DFT results

At the the RPA on formation and cohesion (on r2SCAN's orbitals) level, silicon monotelluride (space group Cmc2$_1$) shows a RPA energy of formation ΔE$_f$ of -0.04 eV per atom and a RPA atomization energy per atom of 3.39 eV per atom.
At the the RPA on formation and cohesion (on r2SCAN's orbitals) level, Ca5P8 (space group C2/m) shows a RPA energy of formation ΔE$_f$ of -1.02 eV per atom and a RPA atomization energy per atom of 3.68 eV per atom.